{"formula": "LaLuO3/LaScO3 on Sr0.5Pb0.5ZrO3(001)", "xc": "a dielectric-dependent hybrid + SOC", "remark": "this method failed a lab check: barrier for electrons", "electron barrier from the first layer into the second [eV]": -0.833}
{"formula": "In0.3125Al0.6875P/In0.4375Al0.5Ga0.0625P on In0.3125Al0.6875P(001)", "xc": "HSE06 + SOC", "electron barrier from the first layer into the second [eV]": 0.107, "hole barrier from the first layer into the second [eV]": -0.103, "calculated first layer's gap [eV]": 2.186, "calculated second layer's gap [eV]": 2.190}